Computed values

1. AgCuMn3 (P4/nmm): DFT (r2SCAN) unit cell volume (Z = 2) 147.2 Å³, volume per atom 14.72 Å³
2. Pt2S4Si (R-3m): r2SCAN+rVV10 unit cell volume (hexagonal axes, 63 atoms) 1329 Å³, volume per atom 21.10 Å³
3. Ir3La2Si2 (Cmcm): DFT-PBE unit cell volume 568.1 Å³, number of formula units Z 4
4. AgO (I41/a): DFT-PBEsol unit cell volume (32 atoms) 421.1 Å³
5. K3NaNp3Se8 (R-3m): r2SCAN+rVV10 unit cell volume (hexagonal axes) 1374 Å³, number of atoms in the cell 45
6. AuVO2 (R-3m): MACE-MPA-0 (machine-learned potential) unit cell volume (hexagonal axes) 209.2 Å³, number of formula units Z 3, volume per atom 17.43 Å³
7. O6Se2V (P21/c): r2SCAN+U unit cell volume (Z = 2) 270.2 Å³, volume per atom 15.01 Å³
8. LiNa5Se6 (Amm2): DFT (LDA) (remark: doubtful) unit cell volume (Z = 2) 552.6 Å³
9. β-cristobalite SiO2 (I-42d): DFT (r2SCAN) unit cell volume (12 atoms) 180.4 Å³
10. Se2TeTi (Pm): r2SCAN+D3(BJ) unit cell volume (Z = 2) 185.6 Å³
11. AgRb2S4V (Fddd): DFT (r2SCAN) unit cell volume 1841 Å³, number of atoms in the cell 64
12. OPt (P42/mmc): DFT-PBEsol unit cell volume (4 atoms) 50.71 Å³
13. MgN2Ti3 (P63/mmc): r2SCAN+D3(BJ) unit cell volume (Z = 2) 152.2 Å³
14. kingstonite (Rh3S4): DFT (r2SCAN) unit cell volume 671.2 Å³, number of atoms in the cell 42, volume per atom 15.98 Å³
15. AlHf2Rh6Sc3 (Immm): hybrid DFT (HSE06) unit cell volume (Z = 2) 389.2 Å³
16. Ca2Zr2N5 (P4/mmm): MACE-MPA-0 (machine-learned potential) unit cell volume 139.3 Å³, number of atoms in the cell 9
17. Ba2Ga3Ge (P-6m2): DFT (r2SCAN) unit cell volume 170.0 Å³, number of formula units Z 1, volume per atom 28.33 Å³
18. ZrSe (P63/mmc): DFT (r2SCAN) unit cell volume (Z = 2) 79.88 Å³, volume per atom 19.97 Å³
19. HfS2 (P63mc): vdW-DF-cx unit cell volume 132.7 Å³, number of atoms in the cell 6
20. ordered Sn0.2Si0.3Ge0.5 (R3m): SevenNet-l3i5 (machine-learned potential) unit cell volume (hexagonal axes) 742.5 Å³, number of atoms in the cell 30, volume per atom 24.75 Å³
21. Hg2Se4TeZn3 (Imm2): DFT (r2SCAN) unit cell volume (20 atoms) 528.9 Å³
22. La7YTi8Sb8O48 (P312): hybrid DFT (HSE06) unit cell volume 964.8 Å³, number of atoms in the cell 72
23. CMg6ScTi2 (P-3m1): DFT (r2SCAN) unit cell volume 197.1 Å³, number of atoms in the cell 10
24. O4SiTi (C2221): hybrid DFT (HSE06) unit cell volume (24 atoms) 487.2 Å³, volume per atom 20.30 Å³
25. fluorite-type BaBr2: HSE06+D3 unit cell volume 453.3 Å³, number of atoms in the cell 12
26. BiCu2GaSe4 (I-4): PET-OMat-S (machine-learned potential) unit cell volume (16 atoms) 407.1 Å³, volume per atom 25.44 Å³
27. Ga2MgS4 (I-4): r2SCAN+rVV10 unit cell volume (Z = 2) 305.8 Å³, volume per atom 21.84 Å³
28. Cs3STe2 (P-62m): r2SCAN+rVV10 unit cell volume (Z = 2) 570.7 Å³
29. GaCl2F (Immm): r2SCAN+rVV10 unit cell volume (Z = 2) 151.6 Å³
30. TiZrN2 (P-6m2): DFT-PBE unit cell volume 43.49 Å³, number of formula units Z 1
31. CrO6PdTi (P42nm): r2SCAN+U unit cell volume 183.2 Å³, number of formula units Z 2
32. Cs3NbO4 (I-42m): DFT-PBEsol unit cell volume (Z = 2) 428.5 Å³, volume per atom 26.78 Å³